| compound | symmetry | method | Fermi-level density of states [per eV per atom] |
|---|---|---|---|
| B1 Ba1 Pd4 | Pnma | r2SCAN meta-GGA | 0.22 |
| Ti2IrPt5 | Pbam | r2SCAN meta-GGA | 0.44 |